First-principles data

Compound & Symmetry & System & expt. & Functional & Remark & Result \\
\hline
trigonal Ir$_2$Al$_2$Ge & P-3m1, No. 164 & - & - & MACE-MPA-0 (machine-learned potential) & without LO-TO splitting & top optical phonon 294 cm⁻¹ \\
In$_2$AsP(001)/TiSi$_2$ interface & - & - & - & DFT-r2SCAN & - & interface energy 1.24 J/m² \\
orthorhombic Ge$_2$ON$_2$ & Cmc2$_1$, No. 36 & S at the N position & - & DFT-HSE06 & - & transition level above valence band (+1/-1) 3.74 eV; transition level below conduction band (+1/-1) 0.69 eV \\
tetragonal NbCuGa$_2$ & P4/mmm, No. 123 & - & - & DFT-r2SCAN & - & highest phonon frequency 298 cm-1; mean phonon frequency 166 cm-1; Debye temperature of the mean phonon frequency 318 K; widest phonon gap 0 cm-1; zero point energy 30.8 meV/atom; isochoric specific heat at 298 K 0.318 J/(g K) \\
film of orthorhombic Ir$_2$Si(010) on C49 ZrSi$_2$(010) & - & - & - & r2SCAN+rVV10 & - & work of separation 4.80 J/m²; shortest distance across 2.32 Å; contact potential 0.94 eV \\
tetragonal Rb$_2$ZnSnTe$_4$ & I-42m, No. 121 & - & - & PET-OMAD-S (machine-learned potential) & - & bulk modulus 18 GPa \\
tetragonal ScMgIr$_2$ & P4/mmm, No. 123 & - & - & DFT-r2SCAN & - & resistivity times mean free path along worst axis 10.2 ×10⁻¹⁶ Ω m² \\
rock-salt rubidium hydride & Fm-3m, No. 225 & electrons in the conduction band & - & HSE06 + SOC & - & highest power factor over relaxation time (300 K) 12 ×10¹⁰ W/(m K² s); highest power factor over relaxation time (600 K) 33 ×10¹⁰ W/(m K² s); highest power factor over relaxation time (900 K) 60 ×10¹⁰ W/(m K² s) \\
rhombohedral barium orthovanadate & R-3m, No. 166 & Ge at the vanadium position, substituted fraction x = 1/8 & undoped Ba3V2O8 (rhombohedral, R-3m): optical gap 4.0 eV (fundamental absorption boundary, optical absorption) & vdW-DF-cx & - & calculated widest gap near the Fermi level 3.668 eV; calculated gap between filled and empty levels 0.000 eV \\
amorphous SiO$_2$/HfO$_2$ gate stack with 50% Be–50% Nb oxide dipole layer & - & - & - & DFT-r2SCAN & a learned potential made the glass & added thickness 2.24 Å; energy per cation from its crystalline oxide 0.267 eV \\
orthorhombic FrFePO$_4$·6H$_2$O & Imm2, No. 44 & - & - & r2SCAN+U & - & net moment 0.16 μB per atom \\
triclinic C$_{18}$H$_{10}$Cl$_2$ & P-1, No. 2 & at a pressure of 4 GPa & - & DD-PBE0 & - & calculated band gap 1.93 eV \\
Li2CdSiS4 & Pmn21 & holes & - & r2SCAN + SOC & - & Seebeck coefficient at 600 K (doping 1e+18 per cm³) 701 μV/K; Seebeck coefficient at 600 K (doping 1e+19 per cm³) 502 μV/K; Seebeck coefficient at 600 K (doping 1e+20 per cm³) 305 μV/K; Seebeck coefficient at 600 K (doping 1e+21 per cm³) 117 μV/K \\
orthorhombic Mg$_2$ZrPt & Cmcm, No. 63 & - & - & DFT-r2SCAN & - & electrons outside the atoms per formula unit 0.15 \\
rhombohedral CaReBr$_6$ & R-3, No. 148 & - & - & r2SCAN+rVV10 & - & field gradient Vzz (Ca) -0.171 ×10²¹ V/m²; field gradient's asymmetry (Ca) 0.05; quadrupole coupling size (Ca) 0.169 MHz; highest NQR line (Ca) 0.036 MHz; field gradient Vzz (Re) -0.59 ×10²¹ V/m²; field gradient's asymmetry (Re) 0.23 \\
MgWO4 & I41/amd & - & MgWO4 (P2/c): density 6.89 g/cm³, formation enthalpy -1516 kJ/mol, or -2.619 eV/atom (298 K) & DFT-r2SCAN & - & energy above hull 135 meV/atom; cohesive energy 6.03 eV/atom; density 5.94 g/cm³; formation energy with spin-orbit coupling -2.511 eV/atom \\
DyAu2Al2 & P4/nmm, no. 129 & - & - & DFT-r2SCAN & - & states at Fermi level with spin-orbit coupling 0.39 per eV per atom \\
LaCo2Ge2 & I4/mmm & (101) surface, ending in Ge over Co & - & DFT-r2SCAN & - & work function 4.66 eV \\
monoclinic Cr$_2$TaMoC$_4$ & Cm, No. 8 & - & - & PET-OMat-S (machine-learned potential) & - & bulk modulus 318 GPa \\
amorphous Lu$_{0.8}$Hf$_{0.2}$O$_{1.6}$/Ge stack & - & - & - & r2SCAN with hybrid band edges & a learned potential made the glass; this method failed its lab check & electron barrier 2.73 eV; hole barrier 2.466 eV \\
orthorhombic Cs$_2$LiPbBr$_5$ & Cmc2$_1$, No. 36 & - & - & r2SCAN+rVV10 & - & energy above hull 21 meV/atom; cohesive energy 3.17 eV/atom; density 4.44 g/cm³; formation energy with spin-orbit coupling -1.618 eV/atom \\
AuTe2Cl & Cmcm, no. 63 & holes & - & HSE06 + SOC & - & Seebeck coefficient at 900 K (doping 1e+19 per cm³) 5 μV/K; Seebeck coefficient at 900 K (doping 1e+20 per cm³) 27 μV/K \\
BiMn2O6 & P-31m & - & - & r2SCAN+U & - & shear modulus 90.0 GPa; Young's modulus 231 GPa; Poisson ratio 0.28; density 6.87 g/cm³; hydrostatic bulk modulus 173 GPa; universal anisotropy index 0.29 \\
hexagonal SrPdO$_3$ & P6$_3$/mmc, No. 194 & - & - & vdW-DF3-opt1 & - & hole mass (harmonic mean over directions) 2.113 m_e \\
monoclinic Si$_2$PoSe$_3$ & Cm, No. 8 & - & - & r2SCAN+rVV10 & - & energy above hull 77 meV/atom; cohesive energy 3.67 eV/atom; density 4.53 g/cm³; formation energy with spin-orbit coupling -0.281 eV/atom \\
monoclinic chromium(III) vanadate & C2/m, No. 12 & - & - & r2SCAN+U & - & mean electron mass 2.70 electron masses \\
monoclinic C$_7$H$_8$Se & P2$_1$, No. 4 & at a pressure of 2 GPa & - & r2SCAN+D3(BJ) & - & lowest optical phonon at the zone centre (negative if imaginary) 45.45 cm⁻¹ \\
orthorhombic Hf$_3$AgC & Cmcm, No. 63 & - & - & DFT-r2SCAN & - & states at Fermi level with spin-orbit coupling 0.50 per eV per atom \\
tetragonal Hf$_2$Ru$_5$B$_2$Sb & P4/mbm, No. 127 & - & - & DFT-r2SCAN & - & states at Fermi level with spin-orbit coupling 0.29 per eV per atom \\
P-3m1 Mg3Sb2(0001) on P-3m1 CaMg2N2(0001) & - & - & - & r2SCAN+rVV10 with HSE06 band edges & - & valence offset (film less substrate) 0.831 eV; conduction offset (film less substrate) -1.96 eV \\
CeZrPd2Sb2 & P-3m1 & - & - & DFT-PBEsol & not the ground state & lowest optical phonon at the zone centre (negative if imaginary) 48.48 cm⁻¹ \\
trigonal Mo$_2$TeS$_3$ & P3m1, No. 156 & - & - & DFT-r2SCAN & - & Frohlich mass (hole) 1.2 m_e; Frohlich mass (electron) 0.85 m_e \\